Compound & Symmetry & Theory & Calculated band gap E_g [eV] \\
\hline
Cr3Si2O8 & Cmce & HSE & 1.8 \\